DFT results

Co₂MnNiPd₁₂ (space group I4/mmm, tetragonal) was studied in PBEsol (remark: another spin order may be lower), where its magnetic moment equals 11.79 μB/formula unit. Within r2SCAN, UIr2 (space group P63/mmc) is found to have a magnetic moment of 0.00 μB per formula unit. BaCo₂GeO₆ (space group P-1, triclinic) was studied in r2SCAN+U, where its net moment per formula unit equals 0.00 μB. Within r2SCAN+rVV10, I₆TcTl₂ (space group Fm-3m, cubic) is found to have a magnetic moment per formula unit of 0.00 μB. Within HSE06, AsBe₂Ge₂P₃ (space group C2, monoclinic) is found to have a net moment of 0.00 μB/formula unit. Within r2SCAN, Ba3CeRuO6 (space group R-3c) is found to have a net magnetic moment of 0.00 μB/formula unit. Within r2SCAN+U, Ba₃CaNp₂O₉ (space group C2, monoclinic) is found to have a magnetic moment per formula unit of 0.00 μB. FeCo (space group Pm-3m) was studied in PBEsol, where its net magnetic moment per formula unit equals 4.44 μB.